Simulation summary

crystal, space group, functional, remark, magnetic moment [μB/formula unit]
Ag2MgGeS4, No. 82, r2SCAN, -, 0.00
RbCrF6, No. 148, r2SCAN+U, -, 1.00
ThMn12-type YFe12, -, PBE, -, 25.69
Hf3Ge2, No. 127, r2SCAN, -, 0.00
MgPH2Br, No. 25, r2SCAN, -, 0.00
In3AlP4, P-43m, HSEsol, -, 0.00
Ca2HgO3, No. 166, HSE06, -, 0.00
iron trialuminide, No. 136, r2SCAN, -, 0.00
ScTi2VO6, No. 146, HSE06, "doubtful: the run may have ended in a false, metastable or unconverged electronic or spin state; other calculations of this phase find no net moment", 2.0
Ca4Be3(SeO4)F12, P1, r2SCAN+rVV10, -, 0.00
CsCl-type CoTi, -, PBEsol, -, 0.69
Pd3Tl7, No. 186, r2SCAN, -, 0.00